r²SCAN predicts that trigonal Mo$_2$TiSi$_2$C$_5$ [P3m1, #156] has a formation energy from the elements of 0.11 eV per atom.